DFT results

Formula  Symmetry  Theory  Electronic heat capacity coefficient γ [mJ/(mol K²)]
V4CoZn  P4/mmm  PBEsol+DMFT  24.618